DFT results

formula; symmetry; system; method; remark; total magnetic moment per atom [Bohr magnetons per atom]
Pu2GaCsCl8; P2/m; -; r²SCAN+rVV10; -; 0.8
CsEuHgSe3; Cmcm; -; r²SCAN+rVV10; -; 0.0
rocksalt manganese selenide; -; -; DFT-r2SCAN; -; 0.0
AgMg4Sc3; P4/mmm; -; DFT-r2SCAN; -; 0.0
NiFe7; Pmmm; -; DFT-HSE06; -; 2.7
Sc9O3N7; Cm; -; DFT-r2SCAN; -; 0.0
KNbWO6; Ima2; -; DFT-r2SCAN; -; 0.0
Ni12CoMn3; P4/mmm; -; vdW-DF2; -; 1.1
Sr6O5; P-1; -; r²SCAN+rVV10; -; 0.0
Na2TlCrCl8; P2/m; -; r²SCAN+U+rVV10; -; 0.2
Fe2MnB2; Cmmm; -; DFT-r2SCAN; -; 1.4
Sc4HfTiIn6; I4/mmm; +0.75% biaxial strain in the (001) plane; DFT-r2SCAN; doubtful: two programs disagree under PBEsol; 0.3